Within r2SCAN+U+rVV10, Rb3TiBr6 (P21/c) is found to have a 4p orbital population per Rb atom (occupied states) of 6.0, a barycentre of the filled part of the Rb 4p band referenced to the valence band edge E_v of -10.09 eV, a 3d orbital population per Ti atom (occupied states) of 2.4, a barycentre of the filled part of the Ti 3d band referenced to the valence band edge E_v of -2.04 eV, a 4p orbital population per Br atom (occupied states) of 5.6 and a barycentre of the filled part of the Br 4p band referenced to the valence band edge E_v of -2.11 eV.

Within SevenNet-l3i5 (machine-learned potential), LaRhPF (P4/nmm) (remark: without LO-TO splitting) is found to have a top zone-centre optical mode of 292 cm-1.

Within r2SCAN+rVV10, BaZn2SnBi (P4/nmm) is found to have a perceptual lightness L* of 80, a colour parameter a* of -1, a yellowness (b*) of 1 and a C* value in CIELAB color space of 2.

Na2HgO2 (I4/mmm) was studied in r2SCAN shifted to the HSE06 gap, where its photon energy at which the direct absorption coefficient reaches 1 μm⁻¹ equals 3.75 eV, its calculated onset–gap separation (E_onset − E_gap) equals 0.80 eV, its photon energy at which the direct absorption coefficient reaches 10 μm⁻¹ equals 4.11 eV, its direct absorption coefficient at 589 nm equals 0.00 per μm and its maximum theoretical PV efficiency for a 0.5-micrometer-thick absorber (direct absorption only) equals 0.9 %.

Within HSE06+D3, CdGa9Sb9Se (R3m) is found to have a bandgap calculated with spin–orbit coupling (SOC) of 0.58 eV, a ρ_calc of 5.75 g/cc and an energy relative to competing phases of 5 meV atom⁻¹.

YMg11Pt (C2/m) was studied in r2SCAN meta-GGA, where its stiffness matrix element C11 equals 96.2 GPa, its stiffness matrix element C12 equals 24.8 GPa, its stiffness matrix element C13 equals 23.5 GPa, its stiffness matrix element C22 equals 81.1 GPa, its stiffness matrix element C23 equals 42.4 GPa and its stiffness matrix element C33 equals 84.7 GPa.

Within r2SCAN+U shifted to the HSE06 gap, Ag2NiGaF8 (P2/m) is found to have a calculated onset–gap separation (E_onset − E_gap) of 0.18 eV, a photon energy at which the direct absorption coefficient reaches 10 μm⁻¹ of 0.75 eV and a direct absorption coefficient at 589 nm of 0.44 per μm.

Within r2SCAN meta-GGA, LaVO4 (lanthanum vanadate) (Pbcn) is found to have a magnetization M of 0.00 μB per atom.

K2AmF6 (Immm) was studied in r2SCAN meta-GGA, where its E_hull equals 0.0 meV atom⁻¹, its cohesion energy equals 4.45 eV atom⁻¹, its ρ_calc equals 4.80 g/cc and its formation energy per atom including spin-orbit coupling equals -3.463 eV atom⁻¹.

Cu2AgSnP7 (P21) was studied in HSE06 hybrid DFT, where its formation energy per atom equals -0.14 eV atom⁻¹.

Within r2SCAN meta-GGA, BaSrTi2N4 (P4mm) (remark: signs depend on the cell's orientation) is found to have a second-harmonic generation coefficient d33 of 25.6 pm/V and a second-harmonic generation coefficient d31 of 6.30 pm/V.

Rb3In3RhO8 (R-3m) was studied in r2SCAN meta-GGA, where its E_hull equals 16 meV atom⁻¹, its cohesion energy equals 4.09 eV atom⁻¹ and its ρ_calc equals 5.79 g/cc.